Computed values

Within r²SCAN+rVV10, vulcanite CuTe is found to have a unit cell volume (4 atoms) of 90.84 Å³. Within r²SCAN+rVV10, ThOBr (space group P4/nmm) is found to have a unit cell volume of 127.3 Å³ and a number of atoms in the cell of 6. TiNbRh₆In₄ (space group Fmmm) was studied in SevenNet-l3i5 (machine-learned potential), where its unit cell volume equals 805.7 Å³, its number of formula units Z equals 4 and its volume per atom equals 16.79 Å³. Within r²SCAN+D4, Sb₄As₂Te₃ (space group R3̄m) is found to have a unit cell volume (hexagonal axes) of 813.8 Å³ and a number of formula units Z of 3. Be₂BN (space group P3̄m1) was studied in r2SCAN, where its unit cell volume (Z = 2) equals 54.40 Å³. Ba₂TiPtO₆ (space group Fm3̄m) was studied in PBEsol, where its unit cell volume (40 atoms) equals 506.2 Å³ and its volume per atom equals 12.66 Å³. Cd2Bi2S4IBr (space group Cm) was studied in r2SCAN, where its unit cell volume equals 529.3 Å³ and its number of formula units Z equals 2. Within r2SCAN, Sc4TiN5 (space group Immm) is found to have a unit cell volume of 218.2 Å³ and a number of atoms in the cell of 20.